First-principles data

With PET-OMat-S (machine-learned potential), we obtain for Ru₆TaTi₅ [Cmmm, No. 65] (-1% (100) biaxial strain) an energy difference ΔE with respect to the unstrained lattice of 3.642 meV atom⁻¹ and an average of the two in-plane principal stresses (tension taken as positive) of -3.959 GPa. With rigid-ion Morse (force field), we obtain for rutile tin(IV) oxide (-1.5% (100) biaxial strain) an energy difference ΔE with respect to the unstrained lattice of 5.584 meV atom⁻¹ and an average of the two in-plane principal stresses (tension taken as positive) of -5.058 GPa. With LDA, we obtain for TeSe2 [R-3m] (+1% uniaxial strain along [1-100]) an energy difference ΔE with respect to the unstrained lattice of 0.503 meV atom⁻¹ and a uniaxial stress (tension positive) of 0.605 GPa.